First-principles data

LiAuP2 (Cc) by r²SCAN -> electron mass (normal to the ab plane) 0.28 m_e, electron mass (along b) 0.43 m_e, electron mass (along a) 0.49 m_e
(110)-oriented XA-type Fe2CoSi surface by r²SCAN (remark: on (110), nearest to Co and Fe) -> energy of NH3's fragments side by side in r2SCAN -1.44 eV
rhombohedral Ge3Bi2Se2Te4 (R3m, no. 160) by TPSS -> calculated band gap 0.00 eV
trigonal barium vanadium zinc fluoride BaVZnF6 (P312, no. 149) by PBEsol -> lowest optical phonon at the zone centre (negative if imaginary) 71.70 cm⁻¹
tetragonal barium nickel bismuth nitride Ba2NiBiN (P4/mmm, no. 123) by r²SCAN+rVV10 -> field gradient Vzz (N) -4.11 ×10²¹ V/m², field gradient's asymmetry (N) 0.00, quadrupole coupling size (N) 2.03 MHz, highest NQR line (N) 1.52 MHz
6H SiC(0001)B/CaMg2N2(0001) (P-3m1) interface by r²SCAN+rVV10 -> work of separation 2.82 J/m², shortest distance across 1.66 Å, interface dipole 1.25 eV
orthorhombic Ga8As5Sb3 (Pmm2, no. 25), neutral arsenic-site vacancy (site 3 of 4), periodic cell with 32 atoms by HSE06 -> calculated gap between filled and empty levels 0.000 eV
monoclinic lithium copper bromide LiCu5Br12 (C2/m, no. 12) by HSE06 -> calculated band gap 0.57 eV
monoclinic KBi(NO3)Cl3 (P21/c, no. 14) by HSE06 -> calculated band gap 4.79 eV
tetragonal yttrium hafnium nitride Y2HfN3 (I4/mmm, no. 139) by r²SCAN -> resistivity times mean free path, ρλ (along c) 16.75 10⁻¹⁶ Ω m²
Ti2MoCu (P4/mmm) by r²SCAN -> reflectance (450 nm) 58 %, reflectance (550 nm) 57 %, reflectance (633 nm) 56 %, reflectance (650 nm) 56 %
Cu2CoB2O6 (P21/c) by r²SCAN+U -> elastic constant (C44) 88.0 GPa, elastic constant (C55) 50.8 GPa, elastic constant (C66) 31.7 GPa, elastic constant (C15) 22.5 GPa, elastic constant (C25) 25.0 GPa, elastic constant (C35) 66.1 GPa
ZnHfF6 (P-31c) by HSE06+BSE -> binding energy of the lowest direct exciton 2.309 eV, energy of the lowest bright exciton 6.404 eV, refractive index at 589 nm with excitons 1.547
ZrTi2WC4 (C2/m) by PBEsol -> density of states within about 0.2 eV of the Fermi level 0.305 states/eV per atom
orthorhombic lanthanum cobalt silicide LaCo5Si3 (Cmcm, no. 63) by r²SCAN -> log moment slope with log volume 2.36, hydrostatic bulk modulus 144 GPa
orthorhombic yttrium scandium sulfide YSc4S6 (Cmcm, no. 63) by r²SCAN -> daylight through a 10 nm film 83 %, width of hyperbolic range 0.42 eV, mean interband ε2 from 800 to 2500 nm 10
orthorhombic strontium indium arsenide Sr3InAs3 (Pnma, no. 62) by r²SCAN + SOC -> valence spin splitting 0.00 meV, valence spin splitting coefficient α 0.00 eV Å, conduction spin splitting 0.00 meV, conduction spin splitting coefficient α 0.00 eV Å
orthorhombic barium strontium manganese selenide BaSr2MnSe4 (Cmcm, no. 63) by r²SCAN+rVV10 shifted to the HSE06 gap -> refractive index at long wavelengths 2.24, electronic permittivity 5.02, refractive index at 589 nm 2.36, birefringence at long wavelengths 0.024, birefringence at 589 nm 0.025, Abbe number 13
orthorhombic calcium lanthanum antimonide CaLa4Sb5 (Immm, no. 71) by r²SCAN+rVV10 -> states at the Fermi level 0.49 per eV per atom
monoclinic rhodium tin sulfide RhSnS3 (P21/m, no. 11) by r²SCAN+rVV10 -> plasma frequency 1.83 eV, rms Fermi velocity 2.61 ×10⁵ m/s, resistivity times mean free path 40.5 ×10⁻¹⁶ Ω m², lowest plasma frequency 1.42 eV, highest plasma frequency 2.39 eV, resistivity times mean free path along best axis 25.7 ×10⁻¹⁶ Ω m²
Hg0.5Mg0.5Se/Hg0.25Zn0.75Te on ZnTe(001) by HSE06 + SOC -> electron barrier from the first layer into the second 0.905 eV, hole barrier from the first layer into the second -1.000 eV, calculated first layer's gap 1.374 eV, calculated second layer's gap 1.279 eV
trigonal neodymium oxyselenide (P-3m1, no. 164) by r²SCAN (remark: 4f levels left out) -> calculated band gap 2.50 eV
triclinic V4O7F5 (P1, no. 1) by r²SCAN+U -> energy above hull 17 meV/atom, density 3.52 g/cm³
monoclinic sodium ruthenium oxide NaRuO2 (C2/m, no. 12) by HSE06 -> calculated least direct gap 1.05 eV
monoclinic silver tetrachloroaurate (C2/c, no. 15), cadmium at the silver position, chemical potential limit: equilibrium with host decomposition phases by r²SCAN+rVV10 with HSE06 band edges (remark: further charges may be stable) -> formation energy with Fermi level at valence band top (charge +1) -0.43 eV
tetragonal neptunium nickel silicide NpNi2Si2 (I4/mmm, no. 139) by SevenNet-0 (machine-learned potential) -> volume 14.6 Å³ per atom
Ba3Bi2O6 (I4/mmm) by r²SCAN -> highest polar longitudinal frequency 635 cm-1
rhombohedral YCr(BO3)2 (R-3, no. 148), calculated at 300 K by r²SCAN+U -> lattice thermal conductivity (a) 13 W/(m K), lattice thermal conductivity (b) 13 W/(m K), lattice thermal conductivity (c) 11 W/(m K)
LaSiP3 (Pna21) by r²SCAN -> energy above hull 0.0 meV/atom, cohesive energy 4.63 eV/atom, density 3.90 g/cm³
rhombohedral V2CS2 (R-3m, no. 166) by r²SCAN+rVV10 -> reflectance (450 nm) 40 %, reflectance (550 nm) 48 %, reflectance (633 nm) 47 %, reflectance (650 nm) 46 %
Pm-3m VRh3(110) on F-43m GaP(110) by r²SCAN+rVV10 -> shortest distance across 2.25 Å, interface dipole -1.07 eV
trigonal cesium rubidium nickel bromide Cs2RbNiBr6 (P-3m1, no. 164) by HSE06 -> calculated gap of one spin 3.38 eV